monoclinic Ca$_{2}$Fe$_{3}$B$_{5}$ in C2
functional: r2SCAN
plasma frequency ω$_{p}$: 1.00 eV
root mean square (RMS) electron velocity on the Fermi surface: 1.52 ×10⁵ m/s
bulk resistivity × electron mean free path: 80.5 ×10⁻¹⁶ Ω m²
ħω_p,min: 0.84 eV
maximum plasma frequency: 1.13 eV
ρλ product along the best axis: 70.3 ×10⁻¹⁶ Ω m²

monoclinic BaAu$_{11}$Zn in C2/m
functional: r2SCAN
plasma frequency ω$_{p}$: 4.91 eV
root mean square (RMS) electron velocity on the Fermi surface: 7.97 ×10⁵ m/s
bulk resistivity × electron mean free path: 17.1 ×10⁻¹⁶ Ω m²
ħω_p,min: 4.47 eV
maximum plasma frequency: 5.23 eV
ρλ product along the best axis: 15.4 ×10⁻¹⁶ Ω m²